## AsBrZn2 [I-42d]
vdW-DF-C09 results
atomic volume: 25.2 Å^3/atom